First-principles data

- SnSi₂O₆ (C2): rigid-ion Morse (force field) unit cell volume 266.9 Å³, number of atoms in the cell 18
- U-Fe-Al compound UFe₄Al (F-43m): r2SCAN (remark: doubtful) conventional cell volume 350.7 Å³, number of formula units Z 4
- ruthenium iridium tantalum oxide RuIr₂TaO₈ (Cmm2): PBEsol cell volume V 261.4 Å³, number of atoms in the cell 24
- Tl4CuInTe4 (I222): r²SCAN+rVV10 conventional cell volume 670.8 Å³, number of atoms in the cell 20
- scandium bismuth iron oxide ScBi₂FeO₆ (R3): PET-OMat-S (machine-learned potential) volume of the conventional unit cell (hexagonal axes, Z = 3) 403.9 Å³
- Ac2O2S (P-3m1): r2SCAN unit cell volume (Z = 1) 110.7 Å³, volume per atom 22.14 Å³
- lithium strontium selenide Li₂SrSe₂ (P-3m1): PET-OMat-S (machine-learned potential) cell volume V (5 atoms) 117.2 Å³
- Sr-Ca-Mg compound SrCa₄Mg (P4/mmm): r2SCAN unit cell volume (6 atoms) 248.3 Å³, volume per atom 41.39 Å³
- CuNi5Br12 (C2/m): r²SCAN+U+rVV10 unit cell volume 852.8 Å³, number of atoms in the cell 36
- Ti4ZnInN2 (P-6m2): HSE06 unit cell volume 108.6 Å³, number of atoms in the cell 8
- Ti3CN2 (P-3m1): r2SCAN unit cell volume (6 atoms) 58.14 Å³, volume per atom 9.690 Å³
- sodium iron manganese oxide NaFeMnO₄ (Imma): PBE (remark: not the ground state) volume of the unit cell 318.7 Å³, number of atoms in the cell 28
- Fe-Co-Pt-Ni compound FeCoPtNi (Pmmm): EAM (force field) unit cell volume (Z = 1) 46.91 Å³
- uranium rhodium silicide URh₂Si₂ (P4/nmm): r2SCAN (remark: doubtful) unit cell volume 165.9 Å³, number of atoms in the cell 10
- Ni-Au-Sn compound Ni₂AuSn (Pm-3m): PBE cell volume V 240.0 Å³, number of formula units Z 4
- yttrium molybdenum oxide Y₂Mo₄O₁₅ (P2₁/c): r²SCAN+rVV10 unit cell volume (42 atoms) 653.1 Å³, volume per atom 15.55 Å³